{"compound": "Al₂Pt₂Zn", "space_group": "P3̄m1, No. 164", "method": "r2SCAN", "unit-cell volume [Å³]": 79.75, "number of formula units Z": 1}
{"compound": "NaO₃Os", "space_group": "R3̄, No. 148", "method": "HSE06", "cell volume (hexagonal axes, 30 atoms) [Å³]": 378.3, "volume per atom [Å³]": 12.61}
{"compound": "cubic rubidium hexabromostannate", "method": "HSE06", "unit cell volume (36 atoms) [Å³]": 1315}
{"compound": "K₆S₉Ti₂", "space_group": "P2, No. 3", "method": "r2SCAN+rVV10", "unit cell volume [Å³]": 449.0, "number of atoms in the cell": 17}